DFT results

PBEsol+DMFT run on tetragonal LaRhGeO (100) (space group P4/nmm, #129), 4.1 Å film finished: highest long-lived on-site d-electron moment in the paramagnetic (PM) phase = 0.025 Bohr magnetons, max. instantaneous d moment = 1.153 Bohr magnetons
PBEsol+DMFT run on tetragonal Nb2Fe (space group I4/mmm, #139) finished: highest long-lived on-site d-electron moment in the paramagnetic (PM) phase = 0.699 Bohr magnetons, max. instantaneous d moment = 1.883 Bohr magnetons
PBEsol+DMFT run on tetragonal Nb2Si (space group I4/mcm, #140), on the lattice of Zr2Si finished: highest long-lived on-site d-electron moment in the paramagnetic (PM) phase = 0.103 Bohr magnetons, max. instantaneous d moment = 1.763 Bohr magnetons, effective mass enhancement = 1.134
PBEsol+DMFT run on double perovskite Sc2MnNiO6 finished: highest long-lived on-site d-electron moment in the paramagnetic (PM) phase = 2.945 Bohr magnetons, max. instantaneous d moment = 3.132 Bohr magnetons
PBEsol+DMFT run on tetragonal ZrTi2Zn3 (space group P4/mmm, #123) finished: highest long-lived on-site d-electron moment in the paramagnetic (PM) phase = 0.174 Bohr magnetons, max. instantaneous d moment = 1.737 Bohr magnetons, effective mass enhancement = 1.188
PBEsol+DMFT run on tetragonal FeAg9Zn2 (space group P4/mmm, #123) finished: highest long-lived on-site d-electron moment in the paramagnetic (PM) phase = 2.817 Bohr magnetons, max. instantaneous d moment = 2.881 Bohr magnetons
PBEsol+DMFT run on tetragonal CrAu5As (space group P4/mmm, #123) (remark: not the ground state) finished: highest long-lived on-site d-electron moment in the paramagnetic (PM) phase = 4.464 Bohr magnetons, max. instantaneous d moment = 4.527 Bohr magnetons
PBEsol+DMFT run on ZrNi2Cu3 (space group P6/mmm) finished: highest long-lived on-site d-electron moment in the paramagnetic (PM) phase = 0.043 Bohr magnetons, max. instantaneous d moment = 1.001 Bohr magnetons, effective mass enhancement = 1.135
PBEsol+DMFT run on monoclinic ordered Zr0.75Ti0.25Se3 (space group Cm, #8) finished: highest long-lived on-site d-electron moment in the paramagnetic (PM) phase = 0.017 Bohr magnetons, max. instantaneous d moment = 1.502 Bohr magnetons
PBEsol+DMFT run on rhombohedral NiLi2Mn2O6 (space group R3, #146) finished: highest long-lived on-site d-electron moment in the paramagnetic (PM) phase = 2.947 Bohr magnetons, max. instantaneous d moment = 3.126 Bohr magnetons
PBEsol+DMFT run on TaCoAl2 (space group P4/mmm), (110) surface, 6.0 Å film finished: highest long-lived on-site d-electron moment in the paramagnetic (PM) phase = 0.499 Bohr magnetons, max. instantaneous d moment = 1.427 Bohr magnetons, effective mass enhancement = 1.502
PBEsol+DMFT run on elpasolite K2NaCrF6, Sn atom occupying a Cr lattice site (Sn_{Cr}), 1 in 4 finished: highest long-lived on-site d-electron moment in the paramagnetic (PM) phase = 2.927 Bohr magnetons, max. instantaneous d moment = 3.007 Bohr magnetons
PBEsol+DMFT run on CuMoO4-III (space group P-1, #2) (remark: not the ground state) finished: highest long-lived on-site d-electron moment in the paramagnetic (PM) phase = 0.901 Bohr magnetons, max. instantaneous d moment = 0.971 Bohr magnetons
PBEsol+DMFT run on MnRh2Cu6 (space group C2/m) finished: highest long-lived on-site d-electron moment in the paramagnetic (PM) phase = 3.499 Bohr magnetons, max. instantaneous d moment = 3.669 Bohr magnetons
PBEsol+DMFT run on CrFe2Si3 (space group Cmmm) finished: highest long-lived on-site d-electron moment in the paramagnetic (PM) phase = 0.831 Bohr magnetons, max. instantaneous d moment = 2.077 Bohr magnetons, effective mass enhancement = 2.129
PBEsol+DMFT run on 1T-TiTe2 (space group P-3m1, #164), -2% biaxial strain in the (11-20) plane finished: highest long-lived on-site d-electron moment in the paramagnetic (PM) phase = 0.105 Bohr magnetons, max. instantaneous d moment = 1.554 Bohr magnetons, effective mass enhancement = 1.152